formula	symmetry	functional	remark	result
GeSb2Se4	Cm	r2SCAN+rVV10	-	unit cell volume 363.8 Å³; number of atoms in the cell 14; volume per atom 25.99 Å³
BaLaAl2O6	Fm-3m, cubic	DFT-PBEsol	-	unit cell volume 449.0 Å³; number of atoms in the cell 40
Co2BeGa	Fm-3m, cubic	DFT-PBEsol	-	unit cell volume 161.2 Å³; number of formula units Z 4; volume per atom 10.07 Å³
BaYZn2Ge2	P-3m1, trigonal	DFT (r2SCAN)	-	unit cell volume (6 atoms) 141.8 Å³
B3Al2N3P2	R3m, rhombohedral	DFT (r2SCAN)	-	unit cell volume (hexagonal axes) 316.2 Å³; number of formula units Z 3
WGeSi	I4mm, tetragonal	DFT-PBE	-	unit cell volume (6 atoms) 87.11 Å³
InGa3TeSe3	P3m1	PBE+D3(BJ)	-	unit cell volume 215.7 Å³; number of formula units Z 1
Cu6ScO8	Fm-3m	DFT (r2SCAN)	-	unit cell volume 751.2 Å³; number of atoms in the cell 60; volume per atom 12.52 Å³
LiYCuZn	P4/nmm, tetragonal	DFT (r2SCAN)	-	unit cell volume (Z = 2) 143.6 Å³; volume per atom 17.95 Å³
Ce3Tl3Se2STe3	Cm, monoclinic	DFT (r2SCAN)	doubtful: the cell isn't fully relaxed	unit cell volume (Z = 2) 811.5 Å³
Ru3Pt	P-6m2, hexagonal	DFT (LDA)	-	unit cell volume 54.48 Å³; number of atoms in the cell 4; volume per atom 13.62 Å³
molybdenum dinitride	P63/mmc, hexagonal	PET-OMAD-S (machine-learned potential)	-	unit cell volume 55.77 Å³; number of atoms in the cell 6; volume per atom 9.295 Å³
AgCu2Sn	Pm, monoclinic	PET-MAD-S 1.6 (machine-learned potential)	-	unit cell volume 125.9 Å³; number of formula units Z 2; volume per atom 15.73 Å³
barium metasilicate	Pnma, orthorhombic	r2SCAN+rVV10	-	unit cell volume (Z = 4) 314.8 Å³; volume per atom 15.74 Å³
NbSiC2	P3m1	PET-OMAD-S (machine-learned potential)	-	unit cell volume 194.4 Å³; number of formula units Z 4; volume per atom 12.15 Å³
LiPdPb	Cmcm, orthorhombic	DFT (r2SCAN)	-	unit cell volume (12 atoms) 220.0 Å³